Computed values

* MoVPt2Te8 [P2]: DFT-PBEsol (remark: doubtful) magnetic moment 0.0 μB/atom
* Mn4CN [Fdd2]: r²SCAN+rVV10 magnetic moment 1.7 μB/atom
* β-FeSe [P4/nmm]: OFR2 (remark: in its own antiferromagnetic order) magnetic moment 0.0 μB/atom
* FrK2CrO4 [I-42m]: r²SCAN+U magnetic moment 0.1 μB/atom